monoclinic Li2 O8 P2 V1 (P2₁/c) was studied in r²SCAN+U, where its net moment equals 0.00 μB/atom.

monoclinic Ag1 Cl5 Pb2 (C2/c) was studied in r²SCAN+rVV10 shifted to the HSE06 gap, where its refractive index at 589 nm (along b) equals 2.17, its refractive index at 589 nm (at 30° from a) equals 2.21 and its refractive index at 589 nm (at 24° from c) equals 2.24.

rhombohedral Cu1 La1 Pt2 (R3̄m) was studied in r2SCAN, where its states at the Fermi level per eV per atom of its element (La 5d) equals 0.49, its states at the Fermi level per eV per atom of its element (La 4f) equals 0.046, its states at the Fermi level per eV per atom of its element (Pt 5d) equals 0.20 and its states at the Fermi level per eV per atom of its element (Cu 3d) equals 0.20.

Within r2SCAN, orthorhombic Al3 Cu1 Ru2 (Cmmm) is found to have a lattice constant a of 4.128 Å, a lattice constant b of 12.50 Å, a lattice constant c of 3.049 Å, a density of 7.316 g/cm³, a mean distance to the nearest neighbour of 2.538 Å and a mean distance from Ru to its 14 nearest neighbours of 2.747 Å.

rhombohedral ordered In₀.₃₇₅Ga₀.₅Al₀.₁₂₅N (R3m) was studied in HSE03, where its calculated widest gap near the Fermi level equals 1.135 eV and its calculated gap between filled and empty levels equals 1.135 eV.

monoclinic B2 O4 Zn1 (C2/c) (at a temperature of 600 K) was studied in r2SCAN, where its median speed (heat carriers along the worst direction) equals 2.1 km/s and its median lifetime (heat carriers along the worst direction) equals 1.2 ps.

tetragonal Au1 In1 Sn1 Te4 (I4̄) was studied in GW (G₀W₀@r²SCAN), where its calculated smallest direct gap equals 0.913 eV.

Within r²SCAN+rVV10, orthorhombic C₁₃H₁₂S₂ (P2₁2₁2) is found to have a distance to the next valence band of 0.00 eV.